Simulation summary

Q: What does LDA give for rock-salt TiN (Fm-3m)?
A: The volume of the unit cell (Z = 4) is 72.66 Å³ and the volume per atom is 9.083 Å³.

Task: estimate the r2SCAN result for AlGaHgSiAs4 (I-4, no. 82).
Answer: volume of the unit cell 374.7 Å³ and number of formula units Z 2

Task: estimate the PBE0 result for kotoite (magnesium orthoborate).
Answer: volume of the unit cell (Z = 2) 204.2 Å³

Task: estimate the r2SCAN result for Li3HF2 (P-3m1, no. 164).
Answer: volume of the unit cell (Z = 1) 48.03 Å³ and volume per atom 8.005 Å³

Q: What does LDA give for LiAu2SbS4 (I-4)?
A: The volume of the unit cell (Z = 2) is 349.8 Å³.

Task: estimate the PBE result for rock-salt AgBr (Fm-3m).
Answer: volume of the unit cell (Z = 4) 199.0 Å³

Task: estimate the PBEsol result for Ba3BeN2S (P4/mmm).
Answer: volume of the unit cell 164.5 Å³ and number of atoms in the cell 7

Q: What does r2SCAN+rVV10 give for PaS3 (Pm-3m, no. 221)?
A: The volume of the unit cell is 141.2 Å³, the number of atoms in the cell is 4 and the volume per atom is 35.29 Å³.

Q: What does PBEsol give for Ga3AlP4 (R3m)?
A: The volume of the unit cell (hexagonal axes) is 484.6 Å³, the number of atoms in the cell is 24 and the volume per atom is 20.19 Å³.

Q: What does r2SCAN give for TiCrH3 (P4/nmm)?
A: The volume of the unit cell (Z = 2) is 76.90 Å³.

Task: estimate the r2SCAN result for Sr3BaSSe3 (Pmmm, no. 47).
Answer: volume of the unit cell 252.2 Å³, number of formula units Z 1 and volume per atom 31.53 Å³

Task: estimate the PBE+U result for Co2Na6O5 (P42/mnm, no. 136).
Answer: volume of the unit cell (Z = 2) 395.2 Å³ and volume per atom 15.20 Å³